First-principles data

DD-RSH-CAM run on zinc blende cadmium sulphide, molybdenum in an interstitial position (remark: further charges may be stable) finished: relaxation energy (electron capture at charge +3) = 0.62 eV, emission width at 300 K (electron capture at charge +3) = 0.44 eV